Compound & Symmetry & Functional & ΔH$_{f}$ [eV per atom] & experimental value \\
\hline
rhombohedral CaCO$_{3}$ & R32 & DFT-PBEsol & -2.33 & CaCO3 (calcite, R-3c): formation enthalpy -1206.9 kJ/mol \\
tetragonal LaCuGa$_{6}$ & P4/mmm & DFT-r2SCAN & -0.43 & - \\
orthorhombic NbPS & Immm & r2SCAN+rVV10 & -1.00 & - \\
Mo2TaWN2 & P4mm & DFT-r2SCAN & -0.53 & - \\
tetragonal K$_{2}$LiYP$_{2}$ & P$\bar{4}$m2 & r2SCANh & -0.98 & - \\
monoclinic IrBe$_{3}$ & C2/m & DFT-r2SCAN & -0.54 & - \\
tetragonal LaIrP & I4$_{1}$md & DFT-r2SCAN & -1.32 & - \\
NbW3S8 & Cm & rev-vdW-DF2 & -1.03 & - \\